DFT results

With r2SCAN meta-GGA, we obtain for Pd5AlSi [#123] a shear modulus of elasticity of 67.4 GPa, a modulus of elasticity in tension of 180 GPa, a lateral contraction ratio ν of 0.33, a ρ of 9.40 g/cc, a bulk modulus −V(∂P/∂V) of 181 GPa and a universal anisotropic index of 0.42. Calculations on Cu2HgSnTeSe3 [Cm] with r2SCAN+rVV10 yield a shear modulus of elasticity of 20 GPa and a modulus of elasticity in tension of 55 GPa. With r2SCAN+rVV10, we obtain for La6AuTe5 [#12] a shear modulus of elasticity of 27.9 GPa, a modulus of elasticity in tension of 72.0 GPa, a lateral contraction ratio ν of 0.29, a ρ of 6.94 g/cc, a bulk modulus −V(∂P/∂V) of 57.7 GPa and a universal anisotropic index of 2.3. With r2SCAN meta-GGA, we obtain for Ta4SnB3 [#194] a shear modulus of elasticity of 129 GPa, a modulus of elasticity in tension of 321 GPa, a lateral contraction ratio ν of 0.25, a ρ of 12.9 g/cc, a bulk modulus −V(∂P/∂V) of 210 GPa and a universal anisotropic index of 0.17.